Calculated properties

| formula | symmetry | theory | result |
|---|---|---|---|
| SnGaPd<sub>2</sub>Sr | P4/nmm | r2SCAN | energy above the ground-state hull 38 meV/atom; crystal binding energy relative to isolated atoms 3.96 eV/atom; electronic density of states at the Fermi level N(E<sub>F</sub>) 0.54 per eV per atom; band-structure Sommerfeld coefficient γ<sub>band</sub> 6.35 mJ/(mol K²); ρ<sub>calc</sub> 7.47 g/cm3; formation energy E<sub>f</sub> calculated with spin–orbit coupling (SOC) -0.733 eV/atom |
| Sr2Au2SbP | P-6m2 | r²SCAN+rVV10 | energy above the ground-state hull 48 meV/atom; crystal binding energy relative to isolated atoms 3.95 eV/atom; electronic density of states at the Fermi level N(E<sub>F</sub>) 0.07 per eV per atom; band-structure Sommerfeld coefficient γ<sub>band</sub> 0.96 mJ/(mol K²); ρ<sub>calc</sub> 7.88 g/cm3; formation energy E<sub>f</sub> calculated with spin–orbit coupling (SOC) -0.981 eV/atom |
| Sr4RhH7 | C2/m | r2SCAN | energy above the ground-state hull 59 meV/atom; crystal binding energy relative to isolated atoms 2.98 eV/atom; electronic density of states at the Fermi level N(E<sub>F</sub>) 0.17 per eV per atom; band-structure Sommerfeld coefficient γ<sub>band</sub> 4.9 mJ/(mol K²); ρ<sub>calc</sub> 3.72 g/cm3 |
| Fe<sub>13</sub>Y<sub>3</sub>B<sub>2</sub> | P6/mmm | r2SCAN | energy above the ground-state hull 28 meV/atom; crystal binding energy relative to isolated atoms 4.85 eV/atom; electronic density of states at the Fermi level N(E<sub>F</sub>) 0.41 per eV per atom; band-structure Sommerfeld coefficient γ<sub>band</sub> 17.6 mJ/(mol K²); ρ<sub>calc</sub> 6.83 g/cm3 |